Computed values

crystal & symmetry & functional & remark & result \\
\hline
Sn$_{4}$Ge$_{3}$ & C2/m & GGA-PBE & - & cell volume 357.0 Å³; number of formula units Z 2 \\
Sr$_{3}$Ca & Pm$\bar{3}$m & GGA-PBE & - & unit cell volume 206.0 Å³; number of formula units Z 1 \\
CoNiSi4 & Pmmn & GGA-PBEsol & - & volume of the unit cell (12 atoms) 151.6 Å³ \\
AgInGa4S4Se4 & P-42m & HSE06 hybrid DFT & - & volume of the unit cell (14 atoms) 343.3 Å³ \\
CuNi$_{2}$Mn & Cmmm & PET-OMat-S (machine-learned potential) & doubtful: it relaxed to a cell whose proportions differ from the given one's by over 8% & unit cell volume (Z = 2) 92.97 Å³ \\
CrZrSi & Pnma & r2SCAN meta-GGA & - & unit cell volume (Z = 4) 197.2 Å³ \\
rutile HfO$_{2}$ & - & GGA-PBEsol & - & volume of the conventional unit cell (Z = 2) 75.28 Å³ \\
YHSe & P4/nmm & r2SCAN meta-GGA & - & unit cell volume 101.4 Å³; number of atoms in the cell 6 \\
YAu2Al2 & P4/nmm & r2SCAN meta-GGA & - & unit cell volume 194.3 Å³; number of atoms in the cell 10 \\
GaInSe$_{2}$ & P4/mmm & r2SCAN meta-GGA & - & unit-cell volume 92.09 Å³; number of formula units Z 1; volume per atom 23.02 Å³ \\
1T'-TaTe$_{2}$ & C2/m & GGA-PBEsol & - & unit cell volume (18 atoms) 455.8 Å³; volume per atom 25.32 Å³ \\
Ti3AgZn4 & Pmmm & r2SCAN meta-GGA & - & unit cell volume (8 atoms) 123.9 Å³; volume per atom 15.49 Å³ \\